We ran r2SCAN+rVV10 with HSE06 band edges on trigonal CaMg₂Bi₂(0001) grown on hexagonal BaAgSb(0001) and found that its valence-band offset (CaMg₂Bi₂ minus BaAgSb) is 0.0350 eV and its conduction-band offset (CaMg₂Bi₂ minus BaAgSb) is 0.250 eV.

We ran r2SCAN+rVV10 with HSE06 band edges on cubic GaAs(111)B grown on hexagonal SrIn₂P₂(0001) and found that its valence-band offset (GaAs minus SrIn₂P₂) is -0.193 eV and its conduction-band offset (GaAs minus SrIn₂P₂) is 0.111 eV.

We ran r2SCAN+rVV10 with HSE06 band edges on orthorhombic Ca₂SnO₄(010) grown on rhombohedral MgAl₂Se₄(0001) and found that its valence-band offset (Ca₂SnO₄ minus MgAl₂Se₄) is -0.76 eV and its conduction-band offset (Ca₂SnO₄ minus MgAl₂Se₄) is 1.75 eV.

We ran r2SCAN+rVV10 with HSE06 band edges on orthorhombic CdP₂(010) grown on cubic Bi₁₂SiO₂₀(100) and found that its valence-band offset (CdP₂ minus Bi₁₂SiO₂₀) is 1.78 eV.

When F-43m GaP(100) on C2/m Gd3BiO3(100) is calculated with r2SCAN+rVV10 with HSE06 band edges (remark: 4f levels left out), the valence-band offset (GaP minus Gd₃BiO₃) is -1.77 eV and the conduction-band offset (GaP minus Gd₃BiO₃) is -0.18 eV.

We ran r2SCAN+rVV10 with HSE06 band edges on cubic LiCl(100) grown on cubic CsF(100) and found that its valence-band offset (LiCl minus CsF) is 0.0770 eV and its conduction-band offset (LiCl minus CsF) is 0.625 eV.

When cubic PbS(110) grown on orthorhombic Si₂CN₄(100) is calculated with r2SCAN+rVV10 with HSE06 band edges, the valence-band offset (PbS minus Si₂CN₄) is 2.11 eV and the conduction-band offset (PbS minus Si₂CN₄) is -3.21 eV.

When tetragonal AgInS₂(110) grown on tetragonal AgInSe₂(110), coincidence cell 2 is calculated with r2SCAN+rVV10 (remark: not checked against measurements), the valence-band offset (AgInS₂ minus AgInSe₂) is -0.28 eV and the conduction-band offset (AgInS₂ minus AgInSe₂) is 0.17 eV.

When tetragonal Sr₃Ti₂O₇(001) grown on cubic CaF₂(111) is calculated with r2SCAN+rVV10 with HSE06 band edges, the valence-band offset (Sr₃Ti₂O₇ minus CaF₂) is 4.05 eV and the conduction-band offset (Sr₃Ti₂O₇ minus CaF₂) is -1.99 eV.

We ran r2SCAN+rVV10 with HSE06 band edges on R-3m LiCoO2(10-14) on I-4 ZnIn2Te4(100) and found that its valence-band offset (LiCoO₂ minus ZnIn₂Te₄) is -0.454 eV and its conduction-band offset (LiCoO₂ minus ZnIn₂Te₄) is 2.35 eV.

When trigonal Ge₂Sb₂Te₅(0001) grown on rhombohedral UO₂F₂(0001) is calculated with r2SCAN+rVV10 with HSE06 band edges, the valence-band offset (Ge₂Sb₂Te₅ minus UO₂F₂) is 3.46 eV and the conduction-band offset (Ge₂Sb₂Te₅ minus UO₂F₂) is -0.51 eV.